compound, space group, functional, result, experimental value
Mn3TiO8, "P63mc, #186", r2SCAN+U, Curie temp. 47 K; mean-field ordering temperature 115 K; Weiss constant θ 115 K; magnon energy bandwidth 34 meV; spin-wave stiffness 15 meV Å²; exchange stiffness constant Aex 0.44 pJ/m, -
Na2MoBr6, "R-3, #148", r2SCAN+U+rVV10, Curie temp. 18 K; mean-field ordering temperature 23 K; Weiss constant θ 23 K; magnon energy bandwidth 9.2 meV; spin-wave stiffness 48 meV Å²; exchange stiffness constant Aex 0.15 pJ/m, -
Na14Mn2O9, "P-3, #147", r2SCAN+U, Curie temp. 6.4 K; mean-field ordering temperature 8.3 K; Weiss constant θ 8.3 K; magnon energy bandwidth 1.2 meV; spin-wave stiffness 5.3 meV Å²; exchange stiffness constant Aex 0.06 pJ/m, -
TiNiP, "P-62m, #189", r2SCAN, Curie temp. 92 K; mean-field ordering temperature 109 K; Weiss constant θ 109 K; magnon energy bandwidth 183 meV, -
VO2, "Pnma, #62", r2SCAN+U, Curie temp. 161 K; mean-field ordering temperature 251 K; Weiss constant θ 251 K; magnon energy bandwidth 240 meV; spin-wave stiffness 216 meV Å²; exchange stiffness constant Aex 1.9 pJ/m, "VO2 (rutile, P42/mnm): Curie-Weiss temperature = -720 K (magnetic susceptibility)"
Na2Ni(AsO4)(CO3), P21/m, r2SCAN+U, Curie temp. 20 K; mean-field ordering temperature 40 K; Weiss constant θ 40 K; magnon energy bandwidth 39 meV; spin-wave stiffness 36 meV Å²; exchange stiffness constant Aex 0.09 pJ/m, -
Nb5Cr4Ru, "P4/mmm, #123", r2SCAN, Curie temp. 407 K; mean-field ordering temperature 547 K, -
Ag2FeF6, "C2/m, #12", r2SCAN, Curie temp. 240 K; mean-field ordering temperature 306 K; Weiss constant θ 306 K; magnon energy bandwidth 56 meV, -
Zn2RhF8, "C2/m, #12", r2SCAN, Curie temp. 3.6 K; mean-field ordering temperature 5.5 K; Weiss constant θ 5.5 K; magnon energy bandwidth 5.9 meV; spin-wave stiffness 11 meV Å²; exchange stiffness constant Aex 0.03 pJ/m, -
Na3MnBr6, "C2/c, #15", r2SCAN+U+rVV10, Curie temp. 18 K; mean-field ordering temperature 27 K; Weiss constant θ 27 K; magnon energy bandwidth 6.1 meV; spin-wave stiffness 22 meV Å²; exchange stiffness constant Aex 0.13 pJ/m, -
Sc12Co6Zn, "Im-3, #204", r2SCAN, Curie temp. 210 K; mean-field ordering temperature 308 K; Weiss constant θ 308 K, -
Co2Pd2O7, "Fd-3m, #227", r2SCAN, Curie temp. 170 K; mean-field ordering temperature 215 K; Weiss constant θ 215 K; magnon energy bandwidth 76 meV, -
VCo2Rh, P4/mmm, r2SCAN, Curie temp. 1110 K; mean-field ordering temperature 1390 K; magnon energy bandwidth 772 meV, -